First-principles data

- intermetallic La₂Pt₄In₅ in Fmmm: r2SCAN meta-GGA states at the Fermi level 0.34 per eV per atom
- intermetallic Ir₃Zn in Imm2: r2SCAN meta-GGA states at the Fermi level 0.44 per eV per atom
- TlAg₅Te₄ (thallium silver telluride) in Immm: r2SCAN+rVV10 states at the Fermi level 0.34 per eV per atom
- intermetallic Co₃Au₂Ga₈ in Cmmm: r2SCAN meta-GGA states at the Fermi level 0.34 per eV per atom
- Pd₂GaAs (palladium gallium arsenide) in P2₁/c: r2SCAN meta-GGA states at the Fermi level 0.26 per eV per atom
- SrY2Mg in P4mm: r2SCAN meta-GGA states at the Fermi level 0.94 per eV per atom
- intermetallic Zn₃Sn in P1̄: r2SCAN meta-GGA states at the Fermi level 0.25 per eV per atom
- intermetallic Fe₅Zn₃ in Pmm2: r2SCAN meta-GGA states at the Fermi level 0.43 per eV per atom
- intermetallic Ca₂MgAg₄Al₃ in P4̄m2: r2SCAN meta-GGA states at the Fermi level 0.47 per eV per atom
- Sr2Ag3In4Al in P-4m2: r2SCAN meta-GGA states at the Fermi level 0.42 per eV per atom
- Mg2Ga in P-62m: r2SCAN meta-GGA states at the Fermi level 0.30 per eV per atom
- intermetallic Sc₄Zn₂Ga₅ in P2/m: r2SCAN meta-GGA states at the Fermi level 0.64 per eV per atom
- intermetallic MgGa₉Al₂ in P6/mmm: r2SCAN meta-GGA states at the Fermi level 0.42 per eV per atom
- V₃AuN (vanadium gold nitride) in Pm3̄m: r2SCAN meta-GGA states at the Fermi level 0.72 per eV per atom
- Ca₂PdP₃ (calcium palladium phosphide) in Fmmm: r2SCAN meta-GGA states at the Fermi level 0.33 per eV per atom
- intermetallic CaFe₆Ga₆ in Immm: r2SCAN meta-GGA states at the Fermi level 0.54 per eV per atom
- intermetallic YNiAuIn in F4̄3m: r2SCAN meta-GGA states at the Fermi level 0.57 per eV per atom
- Ni9Zn2Ge in P4/mmm: r2SCAN meta-GGA states at the Fermi level 0.61 per eV per atom
- Pd8Au2Te in Immm: r2SCAN meta-GGA states at the Fermi level 0.45 per eV per atom
- Sc₂Co₅GaSi₂ (scandium cobalt gallium silicide) in P4/mbm: r2SCAN meta-GGA states at the Fermi level 0.43 per eV per atom
- intermetallic Fe₃Pd₂Pt₂ in C2/m: r2SCAN meta-GGA states at the Fermi level 0.61 per eV per atom
- intermetallic Ba₂Zn₃ in Cmcm: r2SCAN meta-GGA states at the Fermi level 0.80 per eV per atom
- intermetallic Y₂In₃Sn in Pmm2: r2SCAN meta-GGA states at the Fermi level 0.34 per eV per atom
- intermetallic NiCu₅Au₆ in Immm: r2SCAN meta-GGA states at the Fermi level 0.33 per eV per atom
- intermetallic Sr₅Cu₂In in I4/mcm: r2SCAN meta-GGA states at the Fermi level 0.61 per eV per atom
- Tl₂CdU₂Se₆ (thallium cadmium uranium selenide) in C2/m: r2SCAN+rVV10 states at the Fermi level 0.21 per eV per atom
- Ca5PdIn4 in P4/mmm: r2SCAN meta-GGA states at the Fermi level 0.47 per eV per atom
- intermetallic PdGa₂Al₈ in C2/m: r2SCAN meta-GGA states at the Fermi level 0.33 per eV per atom
- intermetallic Ti₈Mo₂Ir in C2/m: r2SCAN meta-GGA states at the Fermi level 0.99 per eV per atom
- intermetallic La₂Mg₃Zn₂ in C2/m: r2SCAN meta-GGA states at the Fermi level 0.57 per eV per atom
- intermetallic MgRh₂In in P4/mmm: r2SCAN meta-GGA states at the Fermi level 0.34 per eV per atom
- intermetallic LaYPt₁₀ in Pmmm: r2SCAN meta-GGA states at the Fermi level 0.64 per eV per atom